Q: What does DFT-r2SCAN give for LaCuPuS4 in P-1, No. 2?
A: The hole mass (at 4° from [01−1]) is 3.4 m_e, the hole mass (at 9° from the normal to the bc plane) is 12 m_e and the hole mass (at 10° from [011]) is 18 m_e.

Task: estimate the DFT-r2SCAN result for NaBi3O4Br2 in Amm2.
Answer: distance to the next valence band 0.30 eV